Simulation summary

Cr₂Ti₂CN₃ [Cmm2]
functional: SCAN+rVV10
density of states within about 0.4 eV of the Fermi energy: 0.259 states/eV per atom
highest spin moment of any atom: 2.507 Bohr magnetons